ordered CuGa0.5In1.5 in P-4m2; r2SCAN meta-GGA; unit cell volume (6 atoms) 117.9 Å³; volume per atom 19.66 Å³
MgNpTiO6 in P-1; r2SCAN meta-GGA; unit cell volume (36 atoms) 421.2 Å³; volume per atom 11.70 Å³
VRh2Sn in I4/mmm; SCAN; unit cell volume 119.5 Å³; number of atoms in the cell 8
RuAsP in Pmn21; PET-OMat-S+D3(BJ) (machine-learned potential); unit cell volume (Z = 2) 92.40 Å³
ordered Rh5Si0.5Ge2.5 in Pm; DFT (PBEsol); unit cell volume 220.0 Å³; number of atoms in the cell 16
NaNbS2 in P-6m2; DFT (PBEsol); unit cell volume (4 atoms) 70.16 Å³
MnInSi in Pnma; r2SCAN meta-GGA; unit cell volume (12 atoms) 212.9 Å³
Zr2Ti3N5 in C2/m; PET-OMAD-S (machine-learned potential); unit cell volume 206.5 Å³; number of formula units Z 2; volume per atom 10.32 Å³
La2Sb in P4/nmm; r²SCAN+rVV10; unit cell volume 197.4 Å³; number of formula units Z 2
GaRu2Al in Fm-3m; PET-OMat-S (machine-learned potential); unit cell volume 219.5 Å³; number of formula units Z 4; volume per atom 13.72 Å³
SrPb5Te6 in C2/m; HSE06 hybrid DFT; unit cell volume (Z = 2) 844.7 Å³; volume per atom 35.20 Å³
MgVRuIr in Pmma; r2SCAN meta-GGA; unit cell volume 112.8 Å³; number of atoms in the cell 8
Mg2PdAg in Fm-3m; DFT (PBEsol); unit cell volume 265.2 Å³; number of formula units Z 4; volume per atom 16.57 Å³
TbFeAl in Amm2; r2SCAN meta-GGA; unit cell volume (24 atoms) 444.0 Å³
Zr2GeO6 in P21/c; r2SCAN meta-GGA; unit cell volume (36 atoms) 400.0 Å³
Ag2MoCl6 in P-1; r²SCAN+U+rVV10; unit cell volume 207.1 Å³; number of atoms in the cell 9
SnReSe4 in P2/m; rev-vdW-DF2; unit cell volume 139.4 Å³; number of atoms in the cell 6
AuCd2InSe4 in Cm; r²SCAN+D3(BJ)-ATM; unit cell volume (Z = 2) 446.4 Å³
Ba2ZrSnO6 in Fm-3m; rigid-ion Morse (force field); unit cell volume 575.8 Å³; number of atoms in the cell 40
tetragonal KN3; revPBE; unit cell volume 306.7 Å³; number of formula units Z 4
Cd3F4 in Cmmm; r2SCAN meta-GGA; unit cell volume 220.2 Å³; number of formula units Z 2
hexagonal YGaO3 in P63cm; r2SCAN meta-GGA; unit cell volume (30 atoms) 368.7 Å³
Co in Fm-3m; PET-OMat-S (machine-learned potential); unit cell volume 43.47 Å³; number of atoms in the cell 4
VCo4Al5 in P4/mmm; PET-OMat-S (machine-learned potential); unit cell volume 121.5 Å³; number of formula units Z 1
TlAgCdTe3 in Cm; r²SCAN+rVV10; unit cell volume (Z = 2) 416.3 Å³
LaB2O4Cl in P-1; DFT (PBE); unit cell volume 222.7 Å³; number of formula units Z 2; volume per atom 13.92 Å³
Mg3BiN in C2/m; r2SCAN meta-GGA; unit cell volume 388.2 Å³; number of atoms in the cell 20; volume per atom 19.41 Å³
OsTe2 in Pnnm; r²SCAN+rVV10; unit cell volume (6 atoms) 138.1 Å³
Ga2Al6P6S3 in Cmc21; r²SCANh; unit cell volume (68 atoms) 1433 Å³
HfMoCN in R3m; DFT (PBEsol); unit cell volume (hexagonal axes, Z = 3) 130.4 Å³
ZnN4H8Br2 in C2/m; PET-MAD-S 1.6 (machine-learned potential); unit cell volume (30 atoms) 314.0 Å³
Ca3ZnF8 in Pm-3m; SevenNet-0 (machine-learned potential); unit cell volume (12 atoms) 158.1 Å³